Computed values

Q: What does DFT (r2SCAN) give for CaAgP (space group Pnma, No. 62) (T/K = 600)?
A: The lattice thermal conductivity along the a axis within a single 100 nm grain is 0.81 W m-1 K-1, the grain-interior phonon thermal conductivity parallel to b at 100 nm grain size is 0.89 W m-1 K-1 and the intragrain lattice thermal conductivity along c for a grain size of 100 nm is 0.64 W m-1 K-1.

Q: What does DFT (r2SCAN) give for Rb₂LiVO₄ (space group Cmc2₁, No. 36) (T/K = 300)?
A: The intragrain lattice thermal conductivity along c for a grain size of 100 nm is 0.83 W m-1 K-1.

Q: What does r2SCAN+rVV10 give for Cu2MgSnTe4 (space group I-4) (at 300 K)?
A: The lattice thermal conductivity along the a axis within a single 100 nm grain is 3.0 W m-1 K-1, the grain-interior phonon thermal conductivity parallel to b at 100 nm grain size is 3.0 W m-1 K-1 and the intragrain lattice thermal conductivity along c for a grain size of 100 nm is 2.6 W m-1 K-1.

Task: estimate the DFT (r2SCAN) result for BaTiTeO6 (space group P312) (at 600 K).
Answer: lattice thermal conductivity along the a axis within a single 100 nm grain 2.6 W m-1 K-1, grain-interior phonon thermal conductivity parallel to b at 100 nm grain size 2.6 W m-1 K-1 and intragrain lattice thermal conductivity along c for a grain size of 100 nm 1.4 W m-1 K-1

Task: estimate the DFT (r2SCAN) result for ilmenite-type ZnSnO₃ (T/K = 600).
Answer: lattice thermal conductivity along the a axis within a single 100 nm grain 2.9 W m-1 K-1, grain-interior phonon thermal conductivity parallel to b at 100 nm grain size 2.9 W m-1 K-1 and intragrain lattice thermal conductivity along c for a grain size of 100 nm 2.2 W m-1 K-1

Q: What does DFT (r2SCAN) give for Gd3ScO6 (space group Cmc21) (at 300 K)?
A: The lattice thermal conductivity along the a axis within a single 100 nm grain is 2.3 W m-1 K-1, the grain-interior phonon thermal conductivity parallel to b at 100 nm grain size is 2.1 W m-1 K-1 and the intragrain lattice thermal conductivity along c for a grain size of 100 nm is 3.1 W m-1 K-1.

Q: What does r2SCAN+rVV10 give for Ba₂OS (space group Pmn2₁, No. 31) (T/K = 300)?
A: The lattice thermal conductivity along the a axis within a single 100 nm grain is 2.1 W m-1 K-1, the grain-interior phonon thermal conductivity parallel to b at 100 nm grain size is 1.4 W m-1 K-1 and the intragrain lattice thermal conductivity along c for a grain size of 100 nm is 1.5 W m-1 K-1.

Task: estimate the r2SCAN+U result for Ba2Ni3F10 (space group C2/m) (at 300 K).
Answer: lattice thermal conductivity along the a axis within a single 100 nm grain 1.3 W m-1 K-1, grain-interior phonon thermal conductivity parallel to b at 100 nm grain size 1.5 W m-1 K-1 and intragrain lattice thermal conductivity along c for a grain size of 100 nm 1.1 W m-1 K-1